{"compound": "Zr-Mn-Fe compound Zr2Mn3Fe", "space_group": "C2", "method": "r2SCAN meta-GGA", "maximum sphere-projected spin moment [μ_B]": 3.11}
{"compound": "amorphous Sb53Se47", "method": "r2SCAN+rVV10", "remark": "a learned potential made the glass", "ε∞": 15.6, "static dielectric constant κ": 39.5}
{"compound": "CaPtBr5 (calcium platinum bromide)", "space_group": "C2/c", "method": "r2SCAN+rVV10", "real part of the dielectric constant at a wavelength of 633 nm": 4.2, "imaginary dielectric function ε2(633 nm)": 0.96}
{"compound": "beta-technetium trichloride", "method": "r2SCAN+rVV10", "ΔHf [eV per atom]": -0.96}